First-principles data

r²SCAN gives a-Hf0.88Ta0.12O2.06 (remark: a learned potential made the glass) a total dielectric constant (electronic + ionic) of 20.105.

r²SCAN gives Cr3SnN in P-4m2 a density of states at the Fermi level with spin-orbit coupling of 0.55 per eV per atom.

r²SCAN predicts that La3Pd6Zn2Al in P-3m1 has an elastic stiffness C11 of 125 GPa, an elastic stiffness C12 of 68.7 GPa, an elastic stiffness C13 of 46.0 GPa, an elastic stiffness C33 of 101 GPa, an elastic stiffness C44 of 1.8 GPa and an elastic stiffness C14 of 7.1 GPa.

r²SCAN+rVV10 predicts that Tl3NdDy2Te6 in C2/m has a 6s-projected electron count per Tl site in the occupied bands of 1.9, a barycentre of the filled part of the Tl 6s band referenced to the valence band edge Ev of -5.41 eV, a 6p-projected electron count per Tl site in the occupied bands of 1.0, a 5d-projected electron count per Nd site in the occupied bands of 1.9, a 5d-projected electron count per Dy site in the occupied bands of 1.9 and a 5s-projected electron count per Te site in the occupied bands of 1.7.

GGA-PBEsol predicts that Sr2NiCuSb2 in P-6m2 has an intrinsic resistivity at 300 K of 25.1 μΩ cm.

r²SCAN predicts that BaCuGaF6 in C2 has a calculated density of 4.53 g/cc.

r²SCAN+rVV10 predicts that La5BiTe4 in I4/mmm has a normalized first moment of the occupied Bi 6p projected density of states about EF of -2.43 eV, a 5s-projected electron count per Te site in the occupied bands of 1.6, a normalized first moment of the occupied Te 5s projected density of states about EF of -12.25 eV, a 5p-projected electron count per Te site in the occupied bands of 4.4 and a normalized first moment of the occupied Te 5p projected density of states about EF of -4.01 eV.

r²SCAN gives MnNi4Zn in C2/m an elastic stiffness C44 of 115 GPa, an elastic stiffness C55 of 69.8 GPa, an elastic stiffness C66 of 114 GPa, an elastic stiffness C15 of 28.2 GPa, an elastic stiffness C25 of 5.7 GPa and an elastic stiffness C35 of -34.7 GPa.